Computed values

LiH [Fm-3m], Zn on Li's site / r2SCAN with HSE06 band edges (remark: further charges may be stable) / transition level above valence band (+1/-1): 3.93 eV / transition level below conduction band (+1/-1): 0.04 eV
Ba3Pt2Zn4 [C2/m] / DFT-r2SCAN / width of hyperbolic range: 0.00 eV / mean interband ε2 from 800 to 2500 nm: 32
CuBSeS [Cc] / DFT-r2SCAN (remark: signs depend on the cell's orientation) / ions' part of the Pockels coefficient (r51): 0.14 pm/V / ions' part of the Pockels coefficient (r42): -0.14 pm/V / ions' part of the Pockels coefficient (r11): -0.38 pm/V / ions' part of the Pockels coefficient (r23): 0.26 pm/V / ions' part of the Pockels coefficient (r13): -0.29 pm/V / ions' part of the Pockels coefficient (r62): -0.04 pm/V
BaRh(PO4)2 [C2/m] / DFT-r2SCAN / mean phonon frequency (Ba): 86 cm-1 / mean phonon frequency (Rh): 274 cm-1 / mean phonon frequency (P): 601 cm-1 / mean phonon frequency (O): 500 cm-1
Ca2PdGe [Amm2] / DFT-r2SCAN / permittivity at 633 nm (ε1): -1.1 / permittivity at 633 nm (ε2): 16
YAu4In [P4/mmm] / DFT-r2SCAN / energy of formation: -0.5 eV per atom
amorphous GeO2-doped HfO2 (8 mol% GeO2) / r2SCAN+rVV10 (remark: a learned potential made the glass) / density: 9.072 g/cm³ / Young's modulus: 143.083 GPa / mean coordination of the cations: 6.280 / mean bond length: 2.088 Å / formation energy: -3.569 eV/atom
KTl2InBr4 [P2/m] / r2SCAN+rVV10 / distance to the next valence band: 1.72 eV
defect chalcopyrite zinc aluminum selenide / DFT-r2SCAN / gap slope with pressure: 85.7 meV/GPa / calculated gap slope with log volume: -3.84 eV / calculated least direct gap slope with log volume: -3.84 eV / hydrostatic bulk modulus: 44.8 GPa [measured: bulk modulus 43.7 GPa (defect chalcopyrite, second-order Birch-Murnaghan fit, high-pressure X-ray diffraction)]
C14H14O3 [P-1] / r2SCAN+rVV10 / gap slope with pressure: -48.7 meV/GPa / calculated gap slope with log volume: 0.66 eV / calculated least direct gap slope with log volume: 0.66 eV / hydrostatic bulk modulus: 13.5 GPa
Zr3Se4Te2, S on the Te site in a sheet, 25% S-doped / r2SCAN+SOC / electron affinity: 5.0 eV
tetragonal CsAuBr3 perovskite [I4/mmm] / r2SCAN+rVV10 / volume: 33 Å³ per atom